Computed values

Formula; Space group; Method; Remark; Result
GeSe2F5; #12; r2SCAN+rVV10; -; volume of the unit cell (Z = 2) 255.0 Å³
PdSb (palladium antimonide); #63; DFT (PBEsol); -; "unit cell volume 161.2 Å³; number of formula units Z 4"
Hf6VCrMn8 intermetallic; #139; DFT (PBEsol); doubtful; "volume of the unit cell 453.4 Å³; number of atoms in the cell 32; volume per atom 14.17 Å³"
Ti6Zn7; R-3m; MACE-MPA-0 (machine-learned potential); -; "volume of the unit cell (hexagonal axes) 605.3 Å³; number of formula units Z 3; volume per atom 15.52 Å³"
In3Te (indium telluride); #166; DFT (PBEsol); -; "volume of the unit cell (hexagonal axes, 12 atoms) 341.2 Å³; volume per atom 28.44 Å³"
Si3C2; #44; DFT-LDA; -; conventional cell volume (20 atoms) 233.0 Å³
Ti5O (titanium oxide); #71; r2SCAN meta-GGA; -; unit cell volume (12 atoms) 178.4 Å³
Sr2ScTaO6 (strontium scandium tantalum oxide); #25; SevenNet-l3i5 (machine-learned potential); -; conventional cell volume (10 atoms) 137.1 Å³
Pb2AlNbO6; P4/mmm; DFT (PBEsol); -; "volume of the unit cell 121.4 Å³; number of formula units Z 1"
spinel Y2CdSe4; -; r2SCAN+rVV10; -; "volume of the conventional unit cell 1594 Å³; number of formula units Z 8"
RbTlS5 (rubidium thallium sulfide); #8; DFT-LDA; -; "unit-cell volume 346.0 Å³; number of atoms in the cell 14"
Y6CS2; #12; r2SCAN+rVV10; -; "conventional cell volume 448.6 Å³; number of formula units Z 2"
TaPt5 intermetallic; #10; r2SCAN meta-GGA; -; "unit-cell volume 93.29 Å³; number of formula units Z 1"
KBeSb (potassium beryllium antimonide); #194; r2SCAN meta-GGA; -; cell volume V (6 atoms) 166.0 Å³
La2RuIr3P4 (lanthanum ruthenium iridium phosphide); #115; r2SCAN meta-GGA; -; "volume of the conventional unit cell 169.9 Å³; number of atoms in the cell 10; volume per atom 16.99 Å³"
ordered ZnS0.25Te0.75; #215; PET-OMat-S (machine-learned potential); -; unit cell volume (8 atoms) 216.5 Å³